DFT results

When Ba2MgB2S6 (space group R-3m) is calculated with hybrid DFT (HSE06), the unit cell volume (hexagonal axes, Z = 3) is 748.8 Å³.

When rhombohedral LuRhH₆ (space group R3̄m, no. 166) is calculated with DFT (r2SCAN), the volume of the conventional unit cell (hexagonal axes, 24 atoms) is 188.8 Å³ and the volume per atom is 7.865 Å³.

We ran DFT (r2SCAN) on tetragonal Ce₂AgO₂Se₂ (space group P4̄m2, no. 115) and found that its unit cell volume is 140.2 Å³ and its number of formula units Z is 1.

We ran DFT (PBEsol) on orthorhombic PtFeNi₆ (space group Cmmm, no. 65) and found that its conventional cell volume is 357.1 Å³ and its number of formula units Z is 4.

We ran MACE-MPA-0 (machine-learned potential) on orthorhombic Y₂AgSn (space group Amm2, no. 38) and found that its volume of the conventional unit cell is 214.8 Å³, its number of formula units Z is 2 and its volume per atom is 26.85 Å³.

When monoclinic Fe₂Mo₃N₆ (space group Cm, no. 8) is calculated with DFT (r2SCAN), the cell volume is 227.5 Å³ and the number of formula units Z is 2.

We ran PET-OMat-S+D3(BJ) (machine-learned potential) on trigonal CdHgZnSe₃ (space group P3m1, no. 156) and found that its volume of the conventional unit cell is 322.6 Å³ and its number of atoms in the cell is 12.

We ran DFT (r2SCAN) on monoclinic HfAsN₃ (space group C2/m, no. 12) and found that its cell volume V (Z = 4) is 241.8 Å³.

We ran r2SCAN+rVV10 on cubic Sn₆SiO₈ (space group F4̄3m, no. 216) and found that its volume of the conventional unit cell (60 atoms) is 1087 Å³ and its volume per atom is 18.12 Å³.

When cubic CsSrH₃ (space group Pm3̄m, no. 221) is calculated with DFT (r2SCAN), the unit-cell volume is 115.2 Å³, the number of atoms in the cell is 5 and the volume per atom is 23.04 Å³.

When orthorhombic LiMn₃O₄ (space group Cmmm, no. 65) is calculated with r2SCAN+U, the unit-cell volume (16 atoms) is 161.3 Å³.

When tetragonal TiIr₂In (space group I4/mmm, no. 139) is calculated with HISS, the unit cell volume (Z = 2) is 122.8 Å³.

We ran DFT (PBE) on cubic CdF₃ (space group Im3̄, no. 204) and found that its cell volume V is 597.4 Å³ and its number of formula units Z is 8.

We ran PET-OMat-S (machine-learned potential) on trigonal Ni₂Pd₄Cu₃In₃ (space group P3m1, no. 156) and found that its unit cell volume is 181.2 Å³ and its number of formula units Z is 1.

When rhombohedral Cu₃VS₃Se (space group R3m, no. 160) is calculated with r2SCAN+SOC, the volume of the unit cell (hexagonal axes) is 479.4 Å³ and the number of formula units Z is 3.

When MgIn2ZnSn2 (space group Ibam) is calculated with DFT (r2SCAN), the volume of the unit cell is 590.4 Å³ and the number of formula units Z is 4.

We ran PET-MAD-S 1.6 (machine-learned potential) on WAlO4 (space group Cm) and found that its volume of the conventional unit cell (Z = 8) is 486.4 Å³.

We ran AM05 on ScCuIn (space group P63/mmc) and found that its conventional cell volume (6 atoms) is 109.4 Å³ and its volume per atom is 18.24 Å³.

We ran r2SCAN+rVV10 on rhombohedral YFe₃ (space group R3̄m, no. 166) and found that its cell volume V (hexagonal axes, 36 atoms) is 560.9 Å³.

We ran r2SCANh on Cd12Zn3GeS16 (space group I-43m) and found that its unit cell volume (Z = 2) is 1553 Å³.

We ran PET-OMat-S (machine-learned potential) on BaCaBi (space group P4/nmm) and found that its unit cell volume (Z = 2) is 241.6 Å³.

We ran r2SCAN+rVV10 on orthorhombic KCe₂AgSe₄ (space group Cmcm, no. 63) and found that its conventional cell volume (32 atoms) is 920.0 Å³ and its volume per atom is 28.75 Å³.

When tetragonal Li₈Zn₂Ni₆O₁₅ (space group I4/mmm, no. 139) is calculated with DFT (r2SCAN), the unit cell volume is 513.4 Å³ and the number of formula units Z is 2.

When triclinic BaCaGe₄Se₁₀ (space group P1, no. 1) is calculated with DFT (PBEsol), the unit cell volume is 426.6 Å³ and the number of formula units Z is 1.

We ran MACE-MPA-0 (machine-learned potential) on tetragonal Mg₂YIr₂ (space group I4/mmm, no. 139) and found that its conventional cell volume is 199.8 Å³ and its number of formula units Z is 2.

When tetragonal Nb₅VIr₂ (space group P4̄m2, no. 115) is calculated with DFT (r2SCAN), the cell volume is 132.0 Å³, the number of atoms in the cell is 8 and the volume per atom is 16.50 Å³.

We ran DFT (r2SCAN) on orthorhombic Rb₃IrO₅ (space group Cmcm, no. 63) and found that its volume of the unit cell is 681.8 Å³ and its number of atoms in the cell is 36.

When cubic ScRu₃C (space group Pm3̄m, no. 221) is calculated with MACE-MPA-0 (machine-learned potential), the volume of the unit cell is 67.93 Å³ and the number of formula units Z is 1.

We ran DFT (r2SCAN) on hexagonal Pd₂Co₃In₃ (space group P6̄2m, no. 189) and found that its volume of the unit cell (8 atoms) is 133.9 Å³.

When rhombohedral ZrMnCo₄Ga₂ (space group R3̄m, no. 166) is calculated with DFT (r2SCAN), the unit cell volume (hexagonal axes) is 301.9 Å³ and the number of atoms in the cell is 24.

We ran DFT (PBEsol) on Ti3Pb (space group Pm-3n) and found that its conventional cell volume (8 atoms) is 142.9 Å³.

When hexagonal bismuth iodide (space group P6₃22, no. 182) is calculated with DFT (PBE), the conventional cell volume (Z = 2) is 353.9 Å³ and the volume per atom is 44.24 Å³.